DFT results

1. Cr(N2H5)2(SO4)2 in P-1: r2SCAN+rVV10 and HSE06 frequency of the strongest IR mode 3071 cm⁻¹, maximum IR mode intensity 2886 km/mol, total infrared intensity 18168 km/mol, largest ω_LO among the polar modes 3437 cm⁻¹
2. ScK2Si4O10F in I4/m: DFT-r2SCAN frequency of the strongest IR mode 1037 cm⁻¹, maximum IR mode intensity 5458 km/mol, total infrared intensity 13412 km/mol, largest ω_LO among the polar modes 1168 cm⁻¹
3. In2CoGeO6 in R3: r2SCAN+U and HSE06 frequency of the strongest IR mode 453 cm⁻¹, maximum IR mode intensity 2750 km/mol, total infrared intensity 7001 km/mol, largest ω_LO among the polar modes 672 cm⁻¹
4. CsGaUO2(PO4)2 in P-1: DFT-r2SCAN frequency of the strongest IR mode 1077 cm⁻¹, maximum IR mode intensity 2448 km/mol, total infrared intensity 10482 km/mol, largest ω_LO among the polar modes 1180 cm⁻¹
5. SrTiB2O6 in R-3: DFT-r2SCAN frequency of the strongest IR mode 1211 cm⁻¹, maximum IR mode intensity 7617 km/mol, total infrared intensity 13711 km/mol, largest ω_LO among the polar modes 1400 cm⁻¹
6. TiIn2MnO6 in R3: r2SCAN+U and HSE06 frequency of the strongest IR mode 422 cm⁻¹, maximum IR mode intensity 2467 km/mol, total infrared intensity 9928 km/mol, largest ω_LO among the polar modes 691 cm⁻¹
7. Sr2BaAs4 in Fdd2: r2SCAN+rVV10 and r2SCAN frequency of the strongest IR mode 153 cm⁻¹, maximum IR mode intensity 192 km/mol, total infrared intensity 1220 km/mol, largest ω_LO among the polar modes 243 cm⁻¹
8. RbCdCO3F in P-6c2: DFT-r2SCAN frequency of the strongest IR mode 1436 cm⁻¹, maximum IR mode intensity 2806 km/mol, total infrared intensity 3661 km/mol, largest ω_LO among the polar modes 1522 cm⁻¹
9. NiMg2O4 in Imma: r2SCAN+U frequency of the strongest IR mode 471 cm⁻¹, maximum IR mode intensity 1028 km/mol, total infrared intensity 3862 km/mol, largest ω_LO among the polar modes 758 cm⁻¹
10. TiBa3S5 in I4/mcm: r2SCAN+rVV10 and r2SCAN frequency of the strongest IR mode 462 cm⁻¹, maximum IR mode intensity 1023 km/mol, total infrared intensity 3660 km/mol, largest ω_LO among the polar modes 500 cm⁻¹
11. BaMn(BO3)2 in R-3: r2SCAN+U and HSE06 frequency of the strongest IR mode 1184 cm⁻¹, maximum IR mode intensity 8598 km/mol, total infrared intensity 12440 km/mol, largest ω_LO among the polar modes 1367 cm⁻¹
12. EuIBr in Pnma: r2SCAN+rVV10 and HSE06 frequency of the strongest IR mode 76 cm⁻¹, maximum IR mode intensity 51.4 km/mol, total infrared intensity 249 km/mol, largest ω_LO among the polar modes 153 cm⁻¹